film of SiO₂(001) [I4̄2d] on Cu₂WS₄(001)
functional: r²SCAN+rVV10
d_min (film–substrate): 1.78 Å

K₂CeI₆ [R3̄]
functional: HSE06 hybrid DFT
calculated monolayer bandgap Eg: 2.11 eV